DFT results

* Cu4TlS3 (P4/mmm), neutral Cu vacancy, Cu-rich: r²SCAN ΔE_f 0.24 eV
* SrP2 (P21/c), (11-1) surface, ending in P over P, Sr and P: r²SCAN vacuum work function 3.53 eV
* WBiY2O8 (Cmmm): r²SCAN (remark: has imaginary modes; without LO-TO splitting) highest optical phonon frequency at Γ 813 cm-1
* CuGa2AsS2 (I-4m2), S on As's site: HSE (0/+) defect level above the top of the valence band 1.15 eV, donor ionization energy (0/+) 0.02 eV
* La2PdPtAl2 (Pmc21): r²SCAN Fermi-level density of states 0.38 per eV per atom
* orthorhombic CaSnO3(001) with a SiO2(101) (P43212) overlayer: r2SCAN+rVV10 shortest nearest-neighbour distance across the interface 1.63 Å
* Ca2SrTi2O7 (I4/mmm): r²SCAN static ε_r 268.2
* Ru3Pt/SiO2 interface: r2SCAN with HSE06 band edges (remark: a learned potential made the glass; doubtful) p-type Schottky barrier height 4.61 eV
* SnSrN2O8 (C2/m): GGA-PBEsol calculated electronic band gap 2.68 eV
* C5H8N4O6 (P-1): r2SCAN+rVV10 energy separation ΔE to the next valence band 0.05 eV
* AgCs2F5 (P4/mmm), neutral F vacancy (5-fold site), supercell of 32 atoms: r2SCAN+D4 calculated largest E_g near the Fermi energy 3.107 eV, calculated gap between the highest occupied and lowest unoccupied levels 0.156 eV
* Ca2Rh2Sn (C2/c): r²SCAN modulus of rigidity (G) 31.4 GPa, elastic modulus 82.8 GPa, Poisson ratio (ν) 0.32, mass density 6.07 g/cc, modulus of hydrostatic compression 72.8 GPa, universal anisotropy index A^U 0.41
* Hf4KCN4 (R-3m): r²SCAN occupation n_3p per K atom 6.0, occupied K 3p band center relative to the Fermi level -15.54 eV, occupation n_5d per Hf atom 2.3, occupied Hf 5d band center relative to the Fermi level -4.51 eV, occupation n_2p per C atom 3.4, occupied C 2p band center relative to the Fermi level -3.81 eV
* WScN3 (R3c), Sc on the W site: r2SCAN with HSE06 band edges zero-phonon transition energy for hole capture by the q = +2 defect 1.55 eV, reorganization energy for hole capture by the q = +2 defect 0.71 eV, average phonon energy ⟨ħω⟩ for hole trapping at a defect of charge +2 74 meV, lower bound on the electron–phonon coupling strength (Huang–Rhys S) for hole capture at defect charge +2 9.5, peak emission energy E_em for hole capture at charge +2 (if radiative) 0.84 eV
* Pd9Ni7 (I4/mmm): GGA-PBEsol (remark: doubtful) density of states within about 0.4 eV of the Fermi energy 1.500 states/eV per atom, DOS spin polarization near E_F -53.52 %, maximum local spin moment 0.837 μ_B
* Sr4SeS3 (C2/m), N substitutional on Se: r2SCAN+rVV10 with HSE06 band edges unpaired electron count at charge +1 2, unpaired electron count at charge 0 1, unpaired electron count at charge -1 0.00